We ran r2SCAN+U on o-lithium manganese(III) oxide and found that its mean Li extraction potential from full to zero Li content is 3.74 V.